First-principles data

1. cesium telluride Cs2Te3 [Cmc21], ε_[100] = -1%, uniaxial: PBEsol volume per atom 42.4 Å³/atom
2. cadmium zinc telluride CdZn2Te3 [Cm]: r2SCAN volume per atom 30.6 Å³/atom
3. silver rhodium fluoride Ag2RhF6 [P42/mnm]: r2SCAN volume per atom 14.8 Å³/atom
4. rubidium cerium bismuth selenide Rb3CeBi2Se6 [C2/m]: r²SCAN+rVV10 volume per atom 32.1 Å³/atom
5. layered perovskite Sr2MoO4: r2SCAN volume per atom 14.0 Å³/atom
6. rubidium calcium magnesium fluoride Rb2CaMgF6 [Fm-3m], pressure: 1.5 GPa: HSE06 volume per atom 15.2 Å³/atom
7. V2Ga [Cmcm]: r2SCAN volume per atom 13.6 Å³/atom
8. SnGe5S2Se4 [C2/m]: PBEsol volume per atom 21.8 Å³/atom